{"compound": "melt-quenched amorphous 63.3SiO2·13Al2O3·23.7MgO", "method": "r²SCAN+rVV10", "remark": "a learned potential made the glass", "Cahill minimum lattice thermal conductivity at room temperature [W m⁻¹ K⁻¹]": 1.2, "high-temperature amorphous limit of thermal conductivity (Cahill–Pohl) [W m⁻¹ K⁻¹]": 1.4, "longitudinal sound velocity v_l [km s⁻¹]": 6.31, "shear wave velocity [km s⁻¹]": 3.64}
{"compound": "melt-quenched amorphous (ZrO2)0.67(GeO2)0.05(TeO2)0.28", "method": "r²SCAN+rVV10", "remark": "a learned potential made the glass", "Cahill minimum lattice thermal conductivity at room temperature [W m⁻¹ K⁻¹]": 0.89, "high-temperature amorphous limit of thermal conductivity (Cahill–Pohl) [W m⁻¹ K⁻¹]": 0.99, "longitudinal sound velocity v_l [km s⁻¹]": 4.86, "shear wave velocity [km s⁻¹]": 2.65}
{"compound": "amorphous Zr57Al33Hf10 oxide", "method": "r²SCAN+rVV10", "remark": "a learned potential made the glass", "Cahill minimum lattice thermal conductivity at room temperature [W m⁻¹ K⁻¹]": 1.1, "high-temperature amorphous limit of thermal conductivity (Cahill–Pohl) [W m⁻¹ K⁻¹]": 1.3, "longitudinal sound velocity v_l [km s⁻¹]": 6.14, "shear wave velocity [km s⁻¹]": 3.21}
{"compound": "melt-quenched amorphous In15Sb5Se80", "method": "r²SCAN+rVV10", "remark": "a learned potential made the glass; its conductivities tend to be high", "Cahill minimum lattice thermal conductivity at room temperature [W m⁻¹ K⁻¹]": 0.28, "high-temperature amorphous limit of thermal conductivity (Cahill–Pohl) [W m⁻¹ K⁻¹]": 0.29, "longitudinal sound velocity v_l [km s⁻¹]": 2.35, "shear wave velocity [km s⁻¹]": 1.26}